Task: estimate the r2SCAN result for La8IrIn3 (P6_3mc).
Answer: shortest La–Ir distance 2.93 Å and shortest La–In distance 3.27 Å

Task: estimate the r2SCAN result for Ta2Nb2CN (P3m1) ((11-20)-plane biaxial strain: +2%, cell clamped out of plane).
Answer: average nearest-neighbor distance 2.193 Å, min. C–1NN distance 2.197 Å and longest C–neighbour distance in the first coordination sphere 2.233 Å

Q: What does r2SCAN+rVV10 with HSE06 band edges give for Pd(111) on V2O5(001) (shcherbinaite type)?
A: The electron Schottky barrier is 0.55 eV.

Task: estimate the r2SCAN with spin–orbit coupling result for K2Ba3Cu2Sb2S10 (C2/m) (remark: The undoped crystal's own electrons and holes change the coefficient by 10 μV/K or more up to 10¹⁸ per cm³ at 900 K, and the second set's often at heavier doping and lower temperature too. Those values hang on the gap, and on giving electrons and holes the same relaxation time. r2SCAN usually makes a gap too narrow).
Answer: intrinsic σ/τ along the most conductive axis at 900 K 0.0025 ×10¹⁸ per Ω m s, electrical conductivity divided by relaxation time (undoped, second-best conducting axis, 900 K) 0.00083 ×10¹⁸ per Ω m s and σ/τ (no doping, third principal direction, T = 900 K) 0.00067 ×10¹⁸ per Ω m s

Q: What does r2SCAN+rVV10 give for TlErTe2 (R-3m)?
A: The F_vib(50 K) is 13 meV per atom, the F_vib(100 K) is 3 meV per atom, the F_vib(200 K) is -32 meV per atom, the F_vib(298 K) is -79 meV per atom, the F_vib(600 K) is -269 meV per atom and the F_vib(1000 K) is -580 meV per atom.

Task: estimate the HSE06 result for Ba3MgSi2O8 (P-3m1).
Answer: calculated bandgap energy 6.6 eV

Q: What does r2SCAN+rVV10 and r2SCAN give for Ag2GaAlTe4 (I-4)?
A: The maximum TSM electromechanical coupling k² is 0.5 %, the highest transverse thin-film piezoelectric coefficient e31,f is 0.11 C m⁻² and the highest figure of merit for piezoelectric energy harvesting is 0.1 GPa.

Task: estimate the r2SCAN+rVV10 result for Ba6As2PO (P21/c).
Answer: mean net atomic charge of Ba from Bader analysis 1.20 e, mean net atomic charge of As from Bader analysis -1.91 e, mean net atomic charge of P from Bader analysis -1.88 e and mean net atomic charge of O from Bader analysis -1.49 e

Task: estimate the r2SCAN+rVV10 result for Rb4La3YS8 (R-3m).
Answer: 298 K rms displacement ⟨u_c²⟩^(1/2) of rubidium atoms 0.113 Å, r.m.s. amplitude of thermal vibration of Rb transverse to the c-axis at T = 298 K 0.134 Å, 298 K rms displacement ⟨u_c²⟩^(1/2) of lanthanum atoms 0.103 Å, r.m.s. amplitude of thermal vibration of La transverse to the c-axis at T = 298 K 0.083 Å, 298 K rms displacement ⟨u_c²⟩^(1/2) of yttrium atoms 0.100 Å and r.m.s. amplitude of thermal vibration of Y transverse to the c-axis at T = 298 K 0.085 Å

Task: estimate the r2SCAN+U result for double perovskite La2ZnMnO6 (for T = 600 K).
Answer: third-order anharmonic force in classically sampled thermal configurations as a percent of the harmonic force 20, percent of heat-carrying phonon scattering due to four-phonon processes 12 and Wigner coherence term as a percentage of total κL 32

Task: estimate the r2SCAN+rVV10 result for Bi2GaSe4Cl (C2/m).
Answer: hole eff. mass (6° from a) 0.37 m_0, hole effective mass along b 0.42 m_0 and valence-band hole effective mass at an angle of 6° to the reciprocal axis c* 2.0 m_0

Task: estimate the r2SCAN+U result for NiInF6 (P-1) (for T = 300 K).
Answer: third-order anharmonic force in classically sampled thermal configurations as a percent of the harmonic force 20, percent of heat-carrying phonon scattering due to four-phonon processes 10 and Wigner coherence term as a percentage of total κL 6